First-principles data

Within r2SCAN meta-GGA, 9R Li (space group #166) is found to have a VLT (10 nm film) of 71 %, a spectral extent of optical hyperbolicity of 0.00 eV and a mean ε2 over 800–2500 nm (interband only, no Drude term) of 2.6.